formula  symmetry  theory  unit cell volume (Z = 8) [Å³]
Nb-Mo-Zn compound Nb2MoZn6  No. 36  r²SCAN  1034